We ran HSE on Ag7Sn3 [C2/m] and found that its unit-cell volume is 393.4 Å³, its number of atoms in the cell is 20 and its volume per atom is 19.67 Å³.

We ran r²SCAN on Au2RuO6 [C2/m] and found that its volume of the conventional unit cell is 252.7 Å³ and its number of formula units Z is 2.

We ran GGA-PBE on Ca2ZrTiO6 [P4/mmm] and found that its volume of the unit cell (10 atoms) is 130.2 Å³.

We ran r²SCAN on Al6Si5 [R-3c] and found that its cell volume (hexagonal axes, 66 atoms) is 1272 Å³.

We ran r²SCAN on Lu3AsSeS [Imm2] and found that its volume of the conventional unit cell (12 atoms) is 257.0 Å³.

We ran r²SCAN on Ag2ZnIn [P4mm] and found that its volume of the unit cell (Z = 1) is 72.60 Å³.

We ran r2SCAN+rVV10 on K2HN [R3m] and found that its volume of the conventional unit cell (hexagonal axes) is 241.1 Å³ and its number of atoms in the cell is 12.

We ran r²SCAN on HfNbCSn [P-3m1] and found that its unit cell volume is 132.5 Å³ and its number of formula units Z is 2.